Lu2BiAsO8 (space group C2) was studied in DFT-PBEsol (remark: doubtful), where its hole effective mass (harmonic mean over directions) equals 5.150 mₑ.